Computed values

With DFT (PBEsol), we obtain for MgHfIrGa [F-43m] a unit cell volume (16 atoms) of 263.6 Å³ and a volume per atom of 16.48 Å³.
With DFT (r2SCAN), we obtain for Cl1 Lu1 Mo1 O4 [P-1] a volume of the conventional unit cell of 234.1 Å³ and a number of formula units Z of 2.
With LAK, we obtain for Ge1 Si1 W1 [P4/mmm] a cell volume (Z = 2) of 86.39 Å³ and a volume per atom of 14.40 Å³.
Calculations on As1 Be2 Ge2 P3 [C2] with DFT (r2SCAN) yield a unit-cell volume of 288.3 Å³, a number of formula units Z of 2 and a volume per atom of 18.02 Å³.
Calculations on Al1 C2 Ge1 Nb4 [P-6m2] with mBEEF yield a unit-cell volume (8 atoms) of 113.3 Å³.
Calculations on UNi2Si2 [I4/mmm] with DFT (PBEsol) yield a unit cell volume of 143.1 Å³ and a number of formula units Z of 2.
With DFT (r2SCAN), we obtain for In1 Ir4 Y1 [F-43m] a unit cell volume of 417.4 Å³ and a number of atoms in the cell of 24.
With DFT (r2SCAN), we obtain for C1 Se3 Ti3 [P21/m] a conventional cell volume (14 atoms) of 239.4 Å³.